Calculated properties

| formula | space group | functional | result | experiment |
|---|---|---|---|---|
| InSbSe$_{3}$ | Pnma, #62 | r2SCAN+rVV10 | shear modulus 14.3 GPa; Young's modulus 37.1 GPa; Poisson ratio 0.30; density 5.80 g/cm³; hydrostatic bulk modulus 28.2 GPa; universal anisotropy index 1.4 | InSbSe3 (α, orthorhombic): density = 6.16 g/cm³ |
| Y$_{4}$AgZnAl$_{2}$ | R-3m, #166 | DFT (r2SCAN) | shear modulus 40.1 GPa; Young's modulus 100 GPa; Poisson ratio 0.25; density 5.12 g/cm³; hydrostatic bulk modulus 67.5 GPa; universal anisotropy index 0.73 | - |
| LaNi$_{2}$Al$_{3}$ | Cmcm, #63 | DFT (r2SCAN) | shear modulus 61.4 GPa; Young's modulus 154 GPa; Poisson ratio 0.26; density 5.54 g/cm³; hydrostatic bulk modulus 105 GPa; universal anisotropy index 0.30 | - |
| NbNiAl | Imma | DFT (r2SCAN) | shear modulus 121 GPa; Young's modulus 299 GPa; Poisson ratio 0.24; density 7.06 g/cm³; hydrostatic bulk modulus 188 GPa; universal anisotropy index 0.08 | - |
| La$_{7}$Zn$_{3}$ | C2/m, #12 | DFT (r2SCAN) | shear modulus 15.6 GPa; Young's modulus 40.7 GPa; Poisson ratio 0.31; density 6.39 g/cm³; hydrostatic bulk modulus 34.9 GPa; universal anisotropy index 0.32 | - |
| KGeH$_{2}$ | P1, #1 | DFT (r2SCAN) | shear modulus 8 GPa; Young's modulus 19 GPa | - |
| Ba2LaMoO6 | C2/m | r2SCAN+U | shear modulus 42.7 GPa; Young's modulus 115 GPa; Poisson ratio 0.35; density 6.29 g/cm³; hydrostatic bulk modulus 128 GPa; universal anisotropy index 0.97 | - |
| TiTa4Fe5 | P4/mmm | DFT (r2SCAN) | shear modulus 86.8 GPa; Young's modulus 226 GPa; Poisson ratio 0.30; density 12.3 g/cm³; hydrostatic bulk modulus 191 GPa; universal anisotropy index 0.06 | - |